Formula & Symmetry & Case & Theory & Remark & Result \\
\hline
B4As3P & Cm & - & r²SCAN & - & total (electronic + ionic) dielectric constant 9.1 \\
monoclinic Cu$_3$TaTeSe$_2$S & Cm & holes & r2SCAN with spin–orbit coupling & - & thermoelectric power (TEP) at 900 K with doping of 1e+18 per cubic centimetre 664 μV K⁻¹; thermoelectric power (TEP) at 900 K with doping of 1e+19 per cubic centimetre 468 μV K⁻¹; thermoelectric power (TEP) at 900 K with doping of 1e+20 per cubic centimetre 284 μV K⁻¹; thermoelectric power (TEP) at 900 K with doping of 1e+21 per cubic centimetre 144 μV K⁻¹ \\
As in place of Si at the interface of PtSi(110) on Si(111) & - & 0.65×10¹⁴ per cm² & r²SCAN & a nearly equal site gives another shift; the Fermi level reaches a band edge; an idealized interface; this method failed its lab check & Schottky barrier height change for electrons relative to the clean interface -0.21 eV \\
orthorhombic ordered Ba$_{0.5}$Ca$_{0.5}$Al$_2$O$_4$ & Imm2 & - & r²SCAN & - & root-mean-square displacement of barium atoms along a at 298 K 0.082 Å; root-mean-square displacement of barium atoms along b at 298 K 0.083 Å; Ba c-axis RMS displacement at 298 K 0.108 Å; root-mean-square displacement of calcium atoms along a at 298 K 0.089 Å; root-mean-square displacement of calcium atoms along b at 298 K 0.083 Å; Ca c-axis RMS displacement at 298 K 0.081 Å \\
monoclinic C$_8$H$_{20}$Br$_2$N$_2$ & P2$_1$/c & - & r2SCAN+rVV10 & - & m$_e$* 1.20 m₀ \\
trigonal Ba$_3$P$_2$S$_8$ (11$\bar{2}$0) surface & P$\bar{3}$m1 & - & r²SCAN & - & γ$_{surf}$ 0.29 J/m² \\
CaY2Au6 & P6/mmm & - & r²SCAN & metallic, and in good metals electrons carry most of the heat & bulk modulus divided by modulus of rigidity 6.75; longitudinal speed of sound 2.99 km s⁻¹; transverse speed of sound 1.05 km s⁻¹; mean sound speed 1.20 km s⁻¹; Debye temperature 127 K; minimum lattice thermal conductivity κ$_{min}$ 0.36 W/mK \\
CrPd6Pt2 & P-1 & - & r²SCAN & - & electronic DOS at the Fermi energy 1.40 per eV per atom \\
RbMn2Cl5 & Cmcm & - & r2SCAN+U+rVV10 & - & DOS effective mass m$_d$* of the conduction band 9.2 m₀; conduction band effective density of states N$_c$ at 300 K 7e+20 per cm³; separation between the lowest conduction band and the next one of the same spin 0.00 eV; effective mass (holes) 20 m₀; hole density-of-states effective mass 15 m₀; VB effective density of states at 300 K 1.5e+21 per cm³ \\
Co2N & Pnnm & - & r²SCAN & - & density of states within about 0.4 eV of the Fermi energy 0.846 states/eV per atom; Voigt–Reuss–Hill shear modulus 93.78 GPa; Young's modulus E in the Hill approximation 252.5 GPa; Voigt-Reuss-Hill Poisson ratio ν$_{VRH}$ 0.346; polycrystalline P-wave velocity 6.973 km s⁻¹; polycrystalline transverse sound velocity 3.380 km s⁻¹ \\
monoclinic In$_2$SiTe$_6$ & C2/c & electrons & HSE06 with spin–orbit coupling & - & maximum PF/τ at 300 K 13 ×10¹⁰ W/(m K² s); maximum PF/τ at 600 K 24 ×10¹⁰ W/(m K² s); maximum PF/τ at 900 K 29 ×10¹⁰ W/(m K² s) \\
Pd2AuAl2 & P4/mbm & - & r²SCAN & - & shear modulus 48.3 GPa; modulus of elasticity 131 GPa; transverse contraction ratio 0.36; crystallographic density D$_x$ 10.2 g/cm3; bulk modulus −V(∂P/∂V) 154 GPa; A^U 0.11 \\